Simulation summary

trigonal Al2CNNb4 (#164) by r2SCAN → electronic density of states near the Fermi level (within about 0.4 eV) 0.331 states/eV per atom